With vdW-DF3-opt2, we obtain for LiH in Fm-3m a conventional cell volume of 63.52 Å³ and a number of formula units Z of 4.
Calculations on RhGa in P213 with DFT-PBEsol yield a conventional cell volume (Z = 4) of 110.9 Å³.
Calculations on PdInSn in P42/mmc with DFT (r2SCAN) yield a conventional cell volume (Z = 2) of 133.2 Å³ and a volume per atom of 22.19 Å³.
With DFT (r2SCAN), we obtain for In₄Al₃P₂Sb₅ in R3m a conventional cell volume (hexagonal axes) of 1256 Å³, a number of formula units Z of 3 and a volume per atom of 29.90 Å³.
Calculations on BaHfAs₂ in R-3m with DFT (r2SCAN) yield a conventional cell volume (hexagonal axes, 12 atoms) of 319.4 Å³.
With HISS, we obtain for MnIr3Al2 in P-3m1 a conventional cell volume of 81.10 Å³ and a number of atoms in the cell of 6.
With DFT (r2SCAN), we obtain for cubic Cs₂AgFeCl₆ a conventional cell volume (40 atoms) of 1087 Å³ and a volume per atom of 27.17 Å³.
With DFT-PBE, we obtain for Li₄Ta₅Os₄Al₃ in P-43m a conventional cell volume of 241.6 Å³ and a number of formula units Z of 1.
With PET-OMat-S (machine-learned potential), we obtain for cuprite-type Ag₂O a conventional cell volume (6 atoms) of 111.4 Å³.
Calculations on HfBr₄ in P2/c with r2SCAN+D3(BJ) yield a conventional cell volume (Z = 2) of 320.7 Å³ and a volume per atom of 32.07 Å³.
Calculations on cubic perovskite SrNbO₃ with MACE-MPA-0 (machine-learned potential) yield a conventional cell volume of 67.85 Å³ and a number of formula units Z of 1.
Calculations on HfO₂ in Pbcn with hybrid DFT (HSE06) yield a conventional cell volume (12 atoms) of 147.3 Å³ and a volume per atom of 12.28 Å³.